Compound  Space group  Functional  Result
BaSr5S3I6  Cm  r²SCAN+D3(BJ)  volume of the conventional unit cell (30 atoms) 1137 Å³
CsHf2Zr4As3Te6  C2/m  r2SCAN  conventional cell volume (Z = 2) 1036 Å³